r2SCAN predicts that orthorhombic CaYCu₂Ga₄ (Amm2) has a unit cell volume of 283.5 Å³ and a number of atoms in the cell of 16. HSE06 gives orthorhombic Y₂Zn₂NiPtGe₄ (C222) a unit cell volume (20 atoms) of 347.9 Å³. SCAN predicts that Al5N4P (I-4m2) has a unit cell volume (Z = 2) of 238.7 Å³ and a volume per atom of 11.94 Å³. r2SCAN gives tetragonal Ta₃Pd₂ (I4/mmm) a unit cell volume (10 atoms) of 167.0 Å³. LDA predicts that monoclinic ScAlTaNbO₈ (Cm) has a unit cell volume (Z = 2) of 298.1 Å³. r2SCAN+rVV10 gives rhombohedral AuYTe₂ (R3m) a unit cell volume (hexagonal axes, Z = 3) of 406.5 Å³. AM05 predicts that cubic tungsten (W) (Fm3̄m) has a unit cell volume of 63.66 Å³ and a number of atoms in the cell of 4. revPBE+D3 gives ZnSb2O6 (P42/mnm) a unit cell volume (Z = 2) of 208.3 Å³. r2SCAN gives rhombohedral BaCa₂Zn₂CdIn (R3m) a unit cell volume (hexagonal axes) of 628.9 Å³, a number of formula units Z of 3 and a volume per atom of 29.95 Å³. r2SCAN predicts that Sc2PtGe (Fm-3m) has a unit cell volume (16 atoms) of 294.1 Å³ and a volume per atom of 18.38 Å³. MACE-MPA-0 (machine-learned potential) gives orthorhombic MnFe₃Pt₂Pd₂ (Pmmm) a unit cell volume (Z = 1) of 112.9 Å³. HSE06 gives In5Ga2AlAs8 (P-4) a unit cell volume (16 atoms) of 419.5 Å³. BEEF-vdW predicts that tetragonal TaRhCoCd (I4̄m2) has a unit cell volume of 123.7 Å³ and a number of atoms in the cell of 8. SCAN predicts that antifluorite Mg2Ge (Fm-3m) has a unit cell volume of 256.5 Å³, a number of formula units Z of 4 and a volume per atom of 21.37 Å³. PET-OMat-S (machine-learned potential) predicts that KSbN2O8 (R-3) has a unit cell volume (hexagonal axes, Z = 3) of 443.6 Å³. rigid-ion Morse (force field) gives tetragonal Li₄ZrTiSi₂O₁₀ (P4mm) (remark: doubtful: it relaxed to a cell whose proportions differ from the given one's by over 8%) a unit cell volume of 186.3 Å³ and a number of formula units Z of 1. HSE06+D3 predicts that tetragonal thallium gallium diselenide (TlGaSe₂) (I4̄m2) has a unit cell volume of 200.0 Å³ and a number of formula units Z of 2. r2SCAN predicts that trigonal Ti₂Pt₂C (P3̄m1) has a unit cell volume of 67.45 Å³ and a number of atoms in the cell of 5. PBEsol predicts that orthorhombic CoRh₃Cu₄Al₈ (Imm2) has a unit cell volume of 411.6 Å³, a number of formula units Z of 2 and a volume per atom of 12.86 Å³. HSE06 gives monoclinic BaP₃ (P2₁/c) a unit cell volume of 403.6 Å³ and a number of formula units Z of 4. r2SCAN+U gives LiZnNiF6 (Cmm2) a unit cell volume of 388.8 Å³ and a number of formula units Z of 4. PET-OMat-S (machine-learned potential) gives cubic Si₄Ge₃C (P4̄3m) a unit cell volume (8 atoms) of 147.5 Å³ and a volume per atom of 18.44 Å³. r2SCAN+U gives tetragonal Sr₄Fe₃MoO₁₂ (P4/mmm) a unit cell volume (20 atoms) of 241.4 Å³ and a volume per atom of 12.07 Å³. LDA predicts that orthorhombic ordered In₀.₅Sc₀.₅N (Pmmn) has a unit cell volume of 92.81 Å³ and a number of atoms in the cell of 8. SOGGA predicts that r-TiAl₂ has a unit cell volume (Z = 8) of 371.8 Å³. PET-OMat-S (machine-learned potential) gives orthorhombic TaMoAsP (Imm2) a unit cell volume (Z = 2) of 129.1 Å³. rev-vdW-DF2 predicts that trigonal Zr₂Si₃C₃Sn₂ (P3m1) has a unit cell volume of 165.1 Å³, a number of atoms in the cell of 10 and a volume per atom of 16.51 Å³. r2SCAN+D3(BJ) gives Sn3Se2S4 (P-1) a unit cell volume of 217.3 Å³ and a number of formula units Z of 1. MACE-MPA-0 (machine-learned potential) gives tetragonal nitinol (TiNi) (P4/nmm) a unit cell volume of 54.51 Å³ and a number of formula units Z of 2. PBEsol predicts that RbZnAs (P-6m2) has a unit cell volume (3 atoms) of 83.01 Å³. PBE gives B1 lead telluride a unit cell volume of 281.6 Å³ and a number of atoms in the cell of 8. r2SCAN gives hexagonal LaAg₃Sc₂O₆ (P6₃/mcm) a unit cell volume (24 atoms) of 372.0 Å³.